Within DFT (r2SCAN), tetragonal Os2BaP2 in I4/mmm is found to have a dNN(Os–P) of 2.33 angstrom and a dNN(Ba–P) of 3.45 angstrom. monoclinic Ga2InAu in P2_1/m was studied in DFT (r2SCAN), where its dNN(Au–Ga) equals 2.65 angstrom and its dNN(Au–In) equals 2.80 angstrom. Within DFT (r2SCAN), TiRhP in Pnma is found to have a dNN(Rh–P) of 2.33 angstrom and a dNN(Ti–P) of 2.57 angstrom. Hf2Co2Ni in Immm was studied in DFT (r2SCAN), where its NN Co–Co separation equals 2.21 angstrom, its dNN(Co–Ni) equals 2.44 angstrom and its dNN(Hf–Co) equals 2.55 angstrom.